First-principles data

## C20H20N2O8 in P-1, #2
r2SCAN+rVV10 results
VB1–VB2 splitting: 0.00 eV

## lithium promethium bismuth sulfide Li3PmBi2S6 in C2/m, #12
r2SCAN results
VB1–VB2 splitting: 0.70 eV

## CsTaCl2F4 in P42/mcm
r2SCAN results
VB1–VB2 splitting: 0.00 eV

## YK3Sb2O6 in P-3m1, #164
r2SCAN results
VB1–VB2 splitting: 0.55 eV

## Tl2TeBr6 in P4/mnc
r2SCAN+rVV10 results
VB1–VB2 splitting: 0.00 eV

## C3H6N8 in P-1, #2
r2SCAN+rVV10 results
VB1–VB2 splitting: 0.07 eV

## Ag2BAsS4 in Pmn21, #31
r2SCAN results
VB1–VB2 splitting: 0.00 eV

## VCs2O4H in Cmc21, #36
r2SCAN results
VB1–VB2 splitting: 0.00 eV

## lanthanum copper tin sulfide LaCuSnS3 in P21/m, #11
r2SCAN results
VB1–VB2 splitting: 0.04 eV

## BaCdBiF in P4/nmm
r2SCAN+rVV10 results
VB1–VB2 splitting: 0.00 eV

## C14H15N3S in P-1, #2
r2SCAN+rVV10 results
VB1–VB2 splitting: 0.01 eV

## sodium lithium lead oxide NaLiPbO3 in C2/m, #12
r2SCAN results
VB1–VB2 splitting: 0.00 eV

## aluminum tin antimonide AlSn4Sb5 in R3m, #160
r2SCAN+rVV10 results
VB1–VB2 splitting: 0.10 eV

## Cs2OHAt in P21/m, #11
r2SCAN+rVV10 results
VB1–VB2 splitting: 0.00 eV

## LiTlCdTe2 in C2/m
r2SCAN+rVV10 results
VB1–VB2 splitting: 0.17 eV

## barium titanium niobium sulfide Ba2TiNbS6 in R-3m, #166
r2SCAN results
VB1–VB2 splitting: 0.60 eV

## Na2C2 in Immm
r2SCAN results
VB1–VB2 splitting: 0.88 eV

## HgICl2 in P-1, #2
r2SCAN+rVV10 results
VB1–VB2 splitting: 1.28 eV

## cesium calcium protactinium selenide Cs3Ca2PaSe6 in C2/m, #12
r2SCAN+rVV10 results
VB1–VB2 splitting: 0.03 eV

## CsYSiS4 in P21
r2SCAN+rVV10 results
VB1–VB2 splitting: 0.01 eV

## Sb2O2S in P21/m, #11
r2SCAN+rVV10 results
VB1–VB2 splitting: 0.09 eV

## TmPb2SbO6 in C2/c, #15
r2SCAN results
VB1–VB2 splitting: 0.08 eV

## cesium tin sulfide Cs2SnS14 in P21/c, #14
r2SCAN+rVV10 results
VB1–VB2 splitting: 0.00 eV

## C11H15N5O3 in P-1
r2SCAN+rVV10 results
VB1–VB2 splitting: 0.16 eV